Calculations on La4Pd3Bi8 (P-4m2) with r2SCAN+rVV10 yield a density of states at the Fermi energy including spin-orbit interaction of 0.62 per eV per atom.